First-principles data

Cc Cu2SiSe3(010) on Fm-3m CaF2(110) by r2SCAN+rVV10 with HSE06 band edges => valence offset (film less substrate) 5.79 eV, conduction offset (film less substrate) -2.29 eV
trigonal Ta<sub>3</sub>SeBr<sub>4</sub>Cl<sub>3</sub> in P3m1, no. 156 by r2SCAN+rVV10 => energy above hull 0.0 meV/atom, cohesive energy 4.68 eV/atom, density 6.46 g/cm³, formation energy with spin-orbit coupling -1.255 eV/atom
monoclinic strontium zinc bismuth nitride (Sr<sub>2</sub>ZnBiN) in P2<sub>1</sub>/m, no. 11 by r2SCAN+rVV10 => vibrational free energy (50 K) 30 meV/atom, vibrational free energy (100 K) 25 meV/atom, vibrational free energy (200 K) 2 meV/atom, vibrational free energy (298 K) -32 meV/atom, vibrational free energy (600 K) -178 meV/atom, vibrational free energy (1000 K) -431 meV/atom
orthorhombic aluminum bismuth oxide (AlBiO<sub>4</sub>) in Cmmm, no. 65 by DFT (r2SCAN) => density 7.421 g/cm³, mean distance to the nearest neighbour 1.943 Å, lattice constant a 6.471 Å, lattice constant b 6.556 Å, lattice constant c 3.165 Å, mean distance from the Bi site to its 6 nearest neighbours 2.095 Å
Cs3Y2NpS6 in C2/m by r2SCAN+rVV10 => field gradient Vzz (Y) 2.38 ×10²¹ V/m², field gradient's asymmetry (Y) 0.01
rhombohedral calcium lanthanum antimonide (Ca<sub>3</sub>LaSb<sub>3</sub>) in R3c, no. 161 by hybrid DFT (HSE06) => calculated least direct gap 1.08 eV, calculated band gap with spin-orbit coupling 0.41 eV
tetragonal iron iridium copper germanide (Fe<sub>4</sub>IrCuGe<sub>2</sub>) in P-4m2, no. 115 by DFT (PBEsol) => density of states within about 0.2 eV of the Fermi level 0.743 states/eV per atom, spin polarisation near the Fermi level -58.53 %, largest spin moment on one atom 2.367 μB
orthorhombic magnesium cobalt aluminum oxide (Mg<sub>14</sub>CoAlO<sub>16</sub>) in Pmmm, no. 47 by r2SCAN+U => gap slope with pressure 40.3 meV/GPa, calculated gap slope with log volume -6.80 eV, log moment slope with log volume -0.01, hydrostatic bulk modulus 169 GPa
orthorhombic intermetallic Nb<sub>2</sub>PtNi in Cmmm, no. 65 by r2SCAN+rVV10 => density of states within about 0.4 eV of the Fermi level 0.671 states/eV per atom
MgLaY in I4mm, (100) surface, 3.7 Å film by DFT (PBEsol) => work function 3.13 eV
monoclinic intermetallic Ir<sub>3</sub>PtPd<sub>3</sub>Al in C2/c, no. 15 by PET-OMat-S (machine-learned potential) => shear modulus (Hill average) 94.00 GPa, Young's modulus (Hill average) 248.4 GPa, Poisson's ratio (Hill average) 0.322, longitudinal speed of sound in a polycrystal 4.766 km/s, transverse speed of sound in a polycrystal 2.445 km/s, elastic Debye temperature 332.4 K
delafossite YCuO2 in R-3m by DFT (r2SCAN) => median energy of the optical transitions 6.799 eV
GdFeCoSi2 in I-4m2 by DFT (r2SCAN) => unscreened plasma energy of free electrons 3.87 eV, least unscreened plasma energy over polarisations 3.58 eV, lowest plasmon 17.03 eV, sunlight absorbed by an opaque piece 51 %, daylight through a 10 nm film 36 %, width of hyperbolic range 0.00 eV
CdSb2Se4 in C2/m by DFT (r2SCAN) => volume 28.5 Å³/atom
tetragonal potassium lithium fluoride (KLi<sub>2</sub>F<sub>3</sub>) in I4/mmm, no. 139, on the lattice of RbLi2F3 by DFT (r2SCAN) (remark: without LO-TO splitting) => highest zone-center phonon frequency 479 cm-1
Cs4GaI5 in I4 by AM05 (remark: doubtful: it includes the strain energy of another functional's geometry) => formation energy -1.33 eV/atom